PET-OMat-S (machine-learned potential) run on VB3 (space group C2/m) finished: lowest q = 0 optical phonon frequency ν_opt (minus sign if imaginary) = 316.0 cm^-1
r2SCAN+rVV10 run on BAsO3 (space group P-1) finished: average partial charge on boron by Bader partitioning = 2.43 e, average partial charge on arsenic by Bader partitioning = 1.88 e, average partial charge on oxygen by Bader partitioning = -1.44 e
r²SCAN run on Ba3Pd4Zn2In2 (space group P-3m1) finished: main component Vzz of the EFG tensor at Zn = 7.27 ×10²¹ V/m², EFG asymmetry parameter η at the Zn site = 0.00, abs(CQ) for Zn = 21.5 MHz, highest-frequency Zn NQR line = 6.44 MHz, main component Vzz of the EFG tensor at In = 1.53 ×10²¹ V/m², EFG asymmetry parameter η at the In site = 0.00
r2SCAN+rVV10 shifted to the HSE06 gap run on Li3PuCl7 (space group Cm) finished: calculated onset energy in excess of the band gap Eg = 0.11 eV, direct optical absorption onset E_onset at 10 μm⁻¹ = 3.39 eV, linear absorption coefficient (direct transitions, 589 nm) = 0.00 per μm, theoretical maximum power conversion efficiency of a 0.5 μm thick solar cell from direct absorption = 14.2 %